formula, space group, functional, remark, result
"crystalline Ti3TaC4 on a-HfO2, interfacial oxygen 7 nm⁻²", -, DFT-r2SCAN, a learned potential made the glass, metal work function after separation from the dielectric 5.267 eV
CrGeSe3, "R-3, no. 148", r²SCAN + spin-orbit coupling, -, Se orbital magnetic moment (spin quantization axis along c) 0.001 Bohr magnetons